1. CsCeFeSe3 [Cmcm]: r²SCAN+rVV10 degree of spin polarization of the current -100 %